DFT results

compound  space group  method  rms displacement of Zn along c at 298 K [Å]  u_rms,⊥c(Zn, 298 K) [Å]  rms displacement of In along c at 298 K [Å]  u_rms,⊥c(In, 298 K) [Å]  rms displacement of Sn along c at 298 K [Å]  u_rms,⊥c(Sn, 298 K) [Å]
ZnIn2SnP4  I-42m  DFT (r2SCAN)  0.104  0.104  0.096  0.097  0.088  0.090